First-principles data

Within r2SCAN meta-GGA, Zr<sub>9</sub>O<sub>2</sub>N<sub>4</sub> (P-3c1, no. 165) is found to have an Im ε<sub>inter</sub> at ħω = 3 eV of 11 and an Im ε<sub>inter</sub> at ħω = 5 eV of 8.6.
CuPtSr<sub>2</sub>N (P4/mmm, no. 123) was studied in r2SCAN meta-GGA, where its Im ε<sub>inter</sub> at ħω = 3 eV equals 13 and its Im ε<sub>inter</sub> at ħω = 5 eV equals 3.8.